formula; space group; theory; result
VNi6Sn; P4/mmm, #123; r²SCAN; "unscreened intraband plasma energy 2.69 eV; lowest plasmon energy 15.07 eV; LSPR quality factor −ε′/ε″ (λ = 633 nm) 0.29; solar-weighted absorptance of an optically thick sample 33 %; daylight transmission at 10 nm thickness 14 %; energy width ΔE of the hyperbolic window 0.00 eV"
Sc6GeAs5; C2/m, #12; r²SCAN; "unscreened intraband plasma energy 3.11 eV; minimum unscreened plasma energy over polarizations 3.05 eV; lowest plasmon energy 17.19 eV; solar-weighted absorptance of an optically thick sample 57 %; daylight transmission at 10 nm thickness 36 %; energy width ΔE of the hyperbolic window 0.00 eV"
KNi2P2; C2/m, #12; r²SCAN; "unscreened intraband plasma energy 3.27 eV; minimum unscreened plasma energy over polarizations 0.53 eV; lowest plasmon energy 14.31 eV; LSPR quality factor −ε′/ε″ (λ = 633 nm) 0.12; solar-weighted absorptance of an optically thick sample 57 %; daylight transmission at 10 nm thickness 38 %"
Ba2Ag7Zn; P-4m2, #115; r²SCAN; "unscreened intraband plasma energy 3.94 eV; minimum unscreened plasma energy over polarizations 2.91 eV; lowest plasmon energy 7.38 eV; LSPR quality factor −ε′/ε″ (λ = 633 nm) 0.73; solar-weighted absorptance of an optically thick sample 31 %; daylight transmission at 10 nm thickness 33 %"
Sc6Zn5; Immm, #71; r²SCAN; "unscreened intraband plasma energy 2.90 eV; minimum unscreened plasma energy over polarizations 2.84 eV; lowest plasmon energy 13.17 eV; solar-weighted absorptance of an optically thick sample 47 %; daylight transmission at 10 nm thickness 30 %; energy width ΔE of the hyperbolic window 0.00 eV"
LaMg2GaSn; I4mm, #107; r²SCAN; "unscreened intraband plasma energy 3.72 eV; minimum unscreened plasma energy over polarizations 3.18 eV; lowest plasmon energy 12.50 eV; LSPR quality factor −ε′/ε″ (λ = 633 nm) 0.00; solar-weighted absorptance of an optically thick sample 44 %; daylight transmission at 10 nm thickness 25 %"
YPt2Zn3; Immm, #71; r²SCAN; "unscreened intraband plasma energy 4.11 eV; minimum unscreened plasma energy over polarizations 3.37 eV; lowest plasmon energy 13.01 eV; LSPR quality factor −ε′/ε″ (λ = 633 nm) 0.53; solar-weighted absorptance of an optically thick sample 34 %; daylight transmission at 10 nm thickness 31 %"
HfRuGa5; P4/mmm, #123; r²SCAN; "unscreened intraband plasma energy 5.46 eV; minimum unscreened plasma energy over polarizations 4.74 eV; lowest plasmon energy 15.22 eV; solar-weighted absorptance of an optically thick sample 42 %; daylight transmission at 10 nm thickness 28 %; energy width ΔE of the hyperbolic window 0.00 eV"
La3Ni7Ge4; C2/m, #12; r²SCAN; "unscreened intraband plasma energy 2.77 eV; minimum unscreened plasma energy over polarizations 2.14 eV; lowest plasmon energy 14.36 eV; LSPR quality factor −ε′/ε″ (λ = 633 nm) 0.12; solar-weighted absorptance of an optically thick sample 43 %; daylight transmission at 10 nm thickness 26 %"
Hf8C5; R-3m, #166; r²SCAN; "unscreened intraband plasma energy 2.41 eV; lowest plasmon energy 20.62 eV; solar-weighted absorptance of an optically thick sample 51 %; daylight transmission at 10 nm thickness 32 %; energy width ΔE of the hyperbolic window 0.00 eV; ⟨ε_2^inter⟩ (800–2500 nm) 28"
CsCuPaS4; P21/m; r2SCAN+rVV10; "unscreened intraband plasma energy 2.45 eV; minimum unscreened plasma energy over polarizations 0.05 eV; lowest plasmon energy 19.76 eV; threshold photon energy ħω_ib for interband absorption 0.76 eV; solar-weighted absorptance of an optically thick sample 66 %; daylight transmission at 10 nm thickness 46 %"
Ca5Cu2Cd; I4/mcm; r²SCAN; "unscreened intraband plasma energy 3.24 eV; minimum unscreened plasma energy over polarizations 2.97 eV; lowest plasmon energy 8.82 eV; LSPR quality factor −ε′/ε″ (λ = 633 nm) 1.4; solar-weighted absorptance of an optically thick sample 28 %; daylight transmission at 10 nm thickness 49 %"